formula & system & functional & E_vac − E_F [eV] \\
\hline
Sb3Se4 & freestanding sheet & BEEF-vdW & 4.7 \\